DFT results

Task: estimate the DFT-r2SCAN result for rutile GeO2 (space group P42/mnm, No. 136).
Answer: volume of the conventional unit cell (Z = 2) 56.04 Å³

Task: estimate the SevenNet-l3i5 (machine-learned potential) result for KLaIrO4 (space group I4mm, No. 107).
Answer: volume of the conventional unit cell (14 atoms) 199.8 Å³

Q: What does vdW-DF3-opt1 give for TaNbTe (space group P4mm, No. 99)?
A: The volume of the conventional unit cell (Z = 2) is 128.2 Å³.

Task: estimate the r2SCAN+D3(BJ) result for BeTe (space group R-3m, No. 166).
Answer: volume of the conventional unit cell (hexagonal axes) 281.0 Å³ and number of formula units Z 6

Task: estimate the DFT-HSE06 result for ScTi2B4 (space group Immm).
Answer: volume of the conventional unit cell (14 atoms) 143.1 Å³

Task: estimate the DFT-r2SCAN result for Tl2BiOF5 (space group I4mm, No. 107).
Answer: volume of the conventional unit cell 347.6 Å³ and number of atoms in the cell 18

Q: What does DFT-PBE give for Hf3TiN4 (space group Pm-3m, No. 221)?
A: The volume of the conventional unit cell is 89.90 Å³ and the number of formula units Z is 1.

Task: estimate the DFT-r2SCAN result for TlGaO2 (space group Ima2, No. 46).
Answer: volume of the conventional unit cell 251.2 Å³ and number of formula units Z 4

Q: What does DFT-r2SCAN give for Ca2Mn2As2PH (space group Cmcm)?
A: The volume of the conventional unit cell (32 atoms) is 649.6 Å³.

Q: What does r2SCAN+rVV10 give for Cs4Sb4TeS7 (space group P-1, No. 2)?
A: The volume of the conventional unit cell is 1071 Å³ and the number of formula units Z is 2.

Q: What does DFT (LDA) give for RbScO2 (space group P4/nmm)?
A: The volume of the conventional unit cell (Z = 2) is 131.5 Å³.

Q: What does DFT-r2SCAN give for Sn6Te5 (space group C2/m, No. 12)?
A: The volume of the conventional unit cell is 707.4 Å³ and the number of formula units Z is 2.

Task: estimate the DFT-r2SCAN result for Sc2Ni3GaSi4 (space group Ibam).
Answer: volume of the conventional unit cell 565.6 Å³ and number of formula units Z 4

Q: What does DFT-PBEsol give for VB (space group Fm-3m, No. 225)?
A: The volume of the conventional unit cell is 76.39 Å³, the number of formula units Z is 4 and the volume per atom is 9.549 Å³.

Task: estimate the DFT-r2SCAN result for MnRhTe (space group F-43m, No. 216).
Answer: volume of the conventional unit cell 231.2 Å³ and number of formula units Z 4

Task: estimate the TM result for Cr3Si-type Mo3Al.
Answer: volume of the conventional unit cell (Z = 2) 120.6 Å³ and volume per atom 15.08 Å³

Q: What does DFT-HSE06 give for CaPb3O2Po2 (space group Imma, No. 74)?
A: The volume of the conventional unit cell is 870.0 Å³ and the number of formula units Z is 4.

Task: estimate the SevenNet-0 (machine-learned potential) result for La2Ni2GeAs (space group Amm2, No. 38).
Answer: volume of the conventional unit cell 252.8 Å³, number of formula units Z 2 and volume per atom 21.07 Å³

Q: What does DFT-r2SCAN give for fcc Pd?
A: The volume of the conventional unit cell (4 atoms) is 59.88 Å³.

Task: estimate the DFT-r2SCAN result for BiSbO4 (space group P-1).
Answer: volume of the conventional unit cell 322.6 Å³ and number of atoms in the cell 24

Q: What does rev-vdW-DF2 give for InBN2 (space group P-6m2, No. 187)?
A: The volume of the conventional unit cell (Z = 1) is 60.94 Å³.

Task: estimate the DFT-PBEsol result for Fe2Pt2Ni7 (space group C2/m).
Answer: volume of the conventional unit cell 252.8 Å³ and number of atoms in the cell 22

Task: estimate the DFT-r2SCAN result for Gd6Y6Mg3Al10Si6O48 (space group R-3, No. 148).
Answer: volume of the conventional unit cell (hexagonal axes) 2659 Å³ and number of formula units Z 3

Q: What does DFT-PBEsol give for tr3-CaSi2?
A: The volume of the conventional unit cell (hexagonal axes) is 197.3 Å³ and the number of formula units Z is 3.